compound & symmetry & theory & result \\
\hline
Pd6GeSi2 & P-6 & DFT-PBEsol & volume of the conventional unit cell (Z = 1) 129.4 Å³ \\
Co$_{2}$N & Pnnm & MS-PBEl & volume of the conventional unit cell 53.46 Å³; number of atoms in the cell 6 \\
Zr$_{2}$TiRh & P4/mmm & DFT (r2SCAN) & volume of the conventional unit cell 75.24 Å³; number of formula units Z 1; volume per atom 18.81 Å³ \\
Al$_{2}$GaAs$_{3}$ & R3 & DFT-PBEsol & volume of the conventional unit cell (hexagonal axes, 36 atoms) 820.1 Å³; volume per atom 22.78 Å³ \\